Calculated properties

Formula & Symmetry & Case & Method & κ$_{ph}$ ∥ c (300 K, BTE, r2SCAN) [W m-1 K-1] \\
\hline
Ru$_3$IrHgSb$_9$Te$_3$ & R3 & temperature: 300 & DFT-r2SCAN & 5.70 \\